r2SCAN run on Ac3NS3 (No. 176) finished: magnetic moment per formula unit = 0.00 μB
PBE+U run on double perovskite ReMn2FeO6 finished: total spin moment = 0.00 μB per formula unit